DFT results

Al<sub>2</sub>ScRb<sub>3</sub>Sb<sub>3</sub>H<sub>3</sub> (R3) was studied in GAM, where its energy relative to the composition-weighted average of RbScSbH and RbAlSbH in their P3m1 forms equals 17.72 meV atom⁻¹.